formula	symmetry	theory	result
Ba1 N3 W1	#12	r2SCAN meta-GGA	cell volume (20 atoms) 337.6 Å³
Ge1 Li2 O3	#36	r²SCANh	cell volume 251.3 Å³; number of atoms in the cell 24
Ag5 Sr1 Ti3	#63	r2SCAN meta-GGA	cell volume 1443 Å³; number of atoms in the cell 72; volume per atom 20.04 Å³
C1 N2 Ti1 Zr2	#156	GGA-PBEsol	cell volume (6 atoms) 67.67 Å³
O2 Si1	#1	r2SCAN meta-GGA	cell volume (Z = 4) 204.8 Å³; volume per atom 17.07 Å³
Hf1 Rh2 Sc1	#225	HSE06 hybrid DFT	cell volume 270.6 Å³; number of atoms in the cell 16
C4 Nb1 Zr3	#166	GGA-PBEsol	cell volume (hexagonal axes) 294.0 Å³; number of formula units Z 3; volume per atom 12.25 Å³
Hf5 N3 Sc1	#12	r2SCAN meta-GGA	cell volume (Z = 4) 553.3 Å³
Al2 Li2 S3 Se1	#1	HSE06 hybrid DFT	cell volume 164.3 Å³; number of formula units Z 1
Rb3Li2I5	Immm	HSE06 hybrid DFT	cell volume (20 atoms) 784.5 Å³; volume per atom 39.23 Å³
Sr2Cu5Al5	Pmmm	r2SCAN meta-GGA	cell volume (12 atoms) 210.1 Å³
ordered CdS0.5Se0.5	#123	DFT-LDA	cell volume 82.85 Å³; number of atoms in the cell 4